Simulation summary

- rock-salt HfN (Fm$\bar{3}$m, #225): GGA-PBE cell volume V 92.53 Å³, number of atoms in the cell 8
- Zr2AlC MAX phase (P63/mmc): r²SCAN unit-cell volume 139.1 Å³, number of atoms in the cell 8, volume per atom 17.39 Å³
- trigonal AlB$_{2}$N$_{3}$ (P3m1, #156): PET-OMat-S (machine-learned potential) cell volume 44.96 Å³, number of formula units Z 1, volume per atom 7.493 Å³
- triclinic ZnGa$_{2}$SSe$_{3}$ (P1, #1): MS-B86bl cell volume 168.8 Å³, number of formula units Z 1, volume per atom 24.11 Å³
- LaRuAsO (P4/nmm): r2SCAN+rVV10 unit cell volume 143.7 Å³, number of atoms in the cell 8
- tetragonal CsRb$_{2}$TeF (P4/mmm, #123): PBEsol+D3 cell volume V 170.3 Å³, number of formula units Z 1
- trigonal RbZnGaBr$_{6}$ (P312, #149): GGA-PBEsol unit-cell volume 293.4 Å³, number of formula units Z 1
- cubic Ti$_{3}$WN$_{4}$ (Pm$\bar{3}$m, #221): r²SCAN unit cell volume (8 atoms) 76.88 Å³